Simulation summary

According to r²SCAN, orthorhombic NpMn₂Si₂ (Immm, orthorhombic) has a magnetic moment of 0.00 μB/formula unit. According to HSE, CoNb2O6 (P42/mnm) has a magnetic moment of 0.00 μB/formula unit. At the LDA level, tetragonal EuSrTi₂O₆ (I4̄2m, tetragonal) (remark: another spin order may be lower) shows a magnetic moment of 6.75 μB/formula unit. According to HSE, antifluorite magnesium germanide (Fm3̄m, cubic) has a magnetic moment of 0.00 μB/formula unit.